amorphous Si₀.₉B₀.₁O₁.₁₉N₀.₅₁/4H-SiC insulator-semiconductor interface / DFT (r2SCAN) (remark: a learned potential made the glass) / insulator mass density ρ: 2.355 g/cc / ion-clamped dielectric constant of the insulator: 2.542
amorphous Si0.9Ca0.1O1.9 on Si / DFT (r2SCAN) (remark: a learned potential made the glass; this method failed its lab check) / insulator mass density ρ: 2.307 g/cc / ion-clamped dielectric constant of the insulator: 2.212
amorphous P₀.₇Sc₀.₃O₂.₂/InGaP₂ insulator-semiconductor interface / DFT (r2SCAN) (remark: a learned potential made the glass; this method failed its lab check) / insulator mass density ρ: 2.296 g/cc / ion-clamped dielectric constant of the insulator: 2.339